DFT results

r²SCAN with HSE06's shift run on a-Sn-Al-Ga-O (cation ratio Sn:Al:Ga = 39:31:30) (remark: a learned potential made the glass) finished: n at 633 nm = 1.891
r²SCAN with HSE06's shift run on amorphous Si59C30H11 at 2.535 g/cm³ (remark: a learned potential made the glass; this method failed a lab check: refractive index) finished: n at 633 nm = 3.209
r²SCAN with HSE06's shift run on a-Si:H (19 at.% H, 2.066 g/cm3) (remark: a learned potential made the glass; this method failed a lab check: refractive index) finished: n at 633 nm = 3.811
r²SCAN with HSE06's shift run on a-SiC0.453N0.109 (2.428 g/cm3) (remark: a learned potential made the glass; this method failed a lab check: refractive index) finished: n at 633 nm = 3.414
r²SCAN with HSE06's shift run on amorphous silicon-carbon-nitrogen-oxygen (61 at.% Si, 11 at.% C, 23 at.% N and 5 at.% O, 2.734 g/cm3) (remark: a learned potential made the glass; this method failed a lab check: refractive index) finished: n at 633 nm = 2.875
r²SCAN with HSE06's shift run on amorphous Zn80Si14Sn6 oxide (remark: a learned potential made the glass) finished: n at 633 nm = 1.929
r²SCAN with HSE06's shift run on a-ITZO (In:Sn:Zn = 38:36:26) (remark: a learned potential made the glass) finished: n at 633 nm = 2.113